formula	symmetry	system	functional	remark	result	measured
SrCa3La2Sb2O12	P1	-	HSE06	-	calculated smallest direct band-gap energy Eg,dir 5.95 eV; calculated band-gap energy (incl. SOC) 5.72 eV; calculated Eg^dir (with SOC) 5.95 eV	-
CaTaO2N	Pmc21	-	RPBE	-	calculated smallest direct band-gap energy Eg,dir 2.04 eV	CaTaO2N (perovskite, Pnma): optical gap 2.4 eV (powder, from absorption onset wavelength, diffuse reflectance)
Y6O8(O2)	P-3m1, #164	-	r2SCAN	-	calculated smallest direct band-gap energy Eg,dir 3.91 eV	-
KGe3TaO9	P-6c2	-	r2SCAN	-	calculated smallest direct band-gap energy Eg,dir 4.52 eV; calculated band-gap energy (incl. SOC) 4.38 eV	-
Rb2NbNiS4	Fddd, #70	-	HSE06	-	calculated smallest direct band-gap energy Eg,dir 2.67 eV	-
ZnCo3(P2O7)2	P2_1/c, #14	-	HSE06	-	calculated smallest direct band-gap energy Eg,dir 4.37 eV	-
CsTl(SO4)2	R-3	-	HSE06	-	calculated smallest direct band-gap energy Eg,dir 4.42 eV; calculated band-gap energy (incl. SOC) 4.32 eV; calculated Eg^dir (with SOC) 4.42 eV	-
Sr2RhO3	Immm, #71	-	HSE06	-	calculated smallest direct band-gap energy Eg,dir 1.37 eV	-
Li3NiCoMnO6	C2, #5	-	r²SCAN+D3	-	calculated smallest direct band-gap energy Eg,dir 1.77 eV	-
Fr2Mn3S4	Ibam, #72	-	HSE06	-	calculated smallest direct band-gap energy Eg,dir 3.51 eV; calculated band-gap energy (incl. SOC) 3.45 eV	-
ordered Mg0.5Hg0.5Te	P3m1, #156	-	GW (G0W0 from r²SCAN)	-	calculated smallest direct band-gap energy Eg,dir 1.17 eV; quasi-particle pole strength at the valence band top 0.73; Z factor at the conduction band edge 0.76; calculated band-gap energy (incl. SOC) 0.94 eV; calculated Eg^dir (with SOC) 0.94 eV	-
KCaBr3	Cmcm	-	r²SCAN+rVV10	-	calculated smallest direct band-gap energy Eg,dir 5.18 eV	-
MgNbOsAl	F-43m	-	HSE06	-	calculated smallest direct band-gap energy Eg,dir 1.52 eV; calculated band-gap energy (incl. SOC) 0.71 eV; calculated Eg^dir (with SOC) 1.46 eV	-
AlRhBr2Cl4	C2/c, #15	-	HSE06	-	calculated smallest direct band-gap energy Eg,dir 3.29 eV; calculated band-gap energy (incl. SOC) 3.16 eV	-
CaTe2O5	P2_1/c, #14	-	HSE06	-	calculated smallest direct band-gap energy Eg,dir 4.96 eV	-
V4O7F5	P1, #1	-	HSE06	-	calculated smallest direct band-gap energy Eg,dir 2.90 eV	-
C16H16BrNO4	Cc	-	HSE06	-	calculated smallest direct band-gap energy Eg,dir 3.96 eV; calculated band-gap energy (incl. SOC) 3.91 eV	-
alpha-iron tetraphosphide	P2_1/c, #14	on the r2SCAN structure	PBE0	-	calculated smallest direct band-gap energy Eg,dir 2.81 eV	band gap 0.32 eV (monoclinic, 300 K, thermal gap, twice the resistivity activation energy, resistivity vs temperature)
CdBrCl	P3m1, #156	-	HSE06	-	calculated smallest direct band-gap energy Eg,dir 4.26 eV; calculated band-gap energy (incl. SOC) 4.03 eV; calculated Eg^dir (with SOC) 4.09 eV	-
PdV2O6	C2/c, #15	-	HSE06	-	calculated smallest direct band-gap energy Eg,dir 2.01 eV; calculated band-gap energy (incl. SOC) 1.99 eV	-
Li4Nb3V3Sb2O16	Cm, #8	-	HSE06	-	calculated smallest direct band-gap energy Eg,dir 1.80 eV	-
Li3UNp2S6	C2/m, #12	-	r2SCAN	-	calculated smallest direct band-gap energy Eg,dir 0.10 eV; calculated band-gap energy (incl. SOC) 0.00 eV	-
NaHoSe2	R-3m, #166	-	HSE06	4f levels left out	calculated smallest direct band-gap energy Eg,dir 3.70 eV	-
ZrGe2O6	P4_2/mnm, #136	-	HSE06	-	calculated smallest direct band-gap energy Eg,dir 4.46 eV	-
Th2O(AsO3)(AsO4)	Cm, #8	-	HSE06	-	calculated smallest direct band-gap energy Eg,dir 4.89 eV; calculated band-gap energy (incl. SOC) 4.69 eV; calculated Eg^dir (with SOC) 4.85 eV	-
C14H12ClCuN2O4	C2/c	-	HSE06	-	calculated smallest direct band-gap energy Eg,dir 2.29 eV; calculated band-gap energy (incl. SOC) 2.26 eV	-
rock-salt lanthanum phosphide	-	-	HSE06	-	calculated smallest direct band-gap energy Eg,dir 0.50 eV; density 5.09 g cm⁻³; formation energy ΔEcp relative to the most competing phases -221 meV per atom	density 5.157 g/cm³ (X-ray)
Ti3Po2O10	P-1, #2	-	HSE06	-	calculated smallest direct band-gap energy Eg,dir 3.32 eV; calculated band-gap energy (incl. SOC) 2.61 eV; density 6.79 g cm⁻³; formation energy ΔEcp relative to the most competing phases 49 meV per atom	-
Dy3FeGaSe7	P6_3, #173	-	r2SCAN	4f levels left out	calculated smallest direct band-gap energy Eg,dir 0.86 eV	-
NH4YbP2O7	P2_1/c, #14	-	HSE06	-	calculated smallest direct band-gap energy Eg,dir 4.95 eV	-
Li2O (lithium oxide)	P-62m, #189	-	HSE06	-	calculated smallest direct band-gap energy Eg,dir 7.12 eV	-
Ba2YCoO5	P2_1, #4	-	HSE06	-	calculated smallest direct band-gap energy Eg,dir 3.37 eV	-